First-principles data

Calculations on Hf2Ni9Te (P4/mmm) with r2SCAN yield a formation energy relative to the convex hull of 100 meV atom⁻¹, a cohesive energy per atom of 5.03 eV atom⁻¹, a DOS at E$_F$ of 0.37 per eV per atom, a γ$_{bare}$ of 10.4 mJ/(mol K²), a crystal density of 11.05 g/cm³ and a ΔH$_f$ (incl. SOC) of -0.289 eV atom⁻¹. With r2SCAN, we obtain for CaSi$_3$SrZn (Fmmm) a formation energy relative to the convex hull of 6 meV atom⁻¹, a cohesive energy per atom of 3.72 eV atom⁻¹, a DOS at E$_F$ of 0.37 per eV per atom, a γ$_{bare}$ of 5.28 mJ/(mol K²) and a crystal density of 3.49 g/cm³. Calculations on ScMgSn (P63/mmc) with r2SCAN yield a formation energy relative to the convex hull of 60 meV atom⁻¹, a cohesive energy per atom of 3.47 eV atom⁻¹, a DOS at E$_F$ of 0.42 per eV per atom, a γ$_{bare}$ of 2.94 mJ/(mol K²), a crystal density of 4.74 g/cm³ and a ΔH$_f$ (incl. SOC) of -0.471 eV atom⁻¹. Calculations on BiP (bismuth phosphide) (C2/m) with r²SCAN+rVV10 yield a formation energy relative to the convex hull of 53 meV atom⁻¹, a cohesive energy per atom of 2.99 eV atom⁻¹, a DOS at E$_F$ of 0.13 per eV per atom, a γ$_{bare}$ of 0.60 mJ/(mol K²), a crystal density of 7.36 g/cm³ and a ΔH$_f$ (incl. SOC) of 0.074 eV atom⁻¹. With r2SCAN, we obtain for La$_3$Pt$_8$Sb (R3m) a formation energy relative to the convex hull of 63 meV atom⁻¹, a cohesive energy per atom of 5.98 eV atom⁻¹, a DOS at E$_F$ of 0.54 per eV per atom, a γ$_{bare}$ of 15.1 mJ/(mol K²), a crystal density of 14.4 g/cm³ and a ΔH$_f$ (incl. SOC) of -0.959 eV atom⁻¹. With r²SCAN+rVV10, we obtain for HgNp$_3$Rb$_3$S$_8$ (C2/m) a formation energy relative to the convex hull of 58 meV atom⁻¹, a cohesive energy per atom of 4.41 eV atom⁻¹, a DOS at E$_F$ of 0.30 per eV per atom, a γ$_{bare}$ of 10.6 mJ/(mol K²), a crystal density of 5.44 g/cm³ and a ΔH$_f$ (incl. SOC) of -1.554 eV atom⁻¹. With r2SCAN, we obtain for Ag$_3$Co$_2$La$_8$ (C2/m) a formation energy relative to the convex hull of 98 meV atom⁻¹, a cohesive energy per atom of 3.86 eV atom⁻¹, a DOS at E$_F$ of 0.93 per eV per atom, a γ$_{bare}$ of 28.5 mJ/(mol K²) and a crystal density of 6.68 g/cm³. With r2SCAN, we obtain for Ir$_2$PtV (P4/mmm) a formation energy relative to the convex hull of 56 meV atom⁻¹, a cohesive energy per atom of 6.64 eV atom⁻¹, a DOS at E$_F$ of 0.68 per eV per atom, a γ$_{bare}$ of 6.40 mJ/(mol K²), a crystal density of 18.57 g/cm³ and a ΔH$_f$ (incl. SOC) of -0.483 eV atom⁻¹.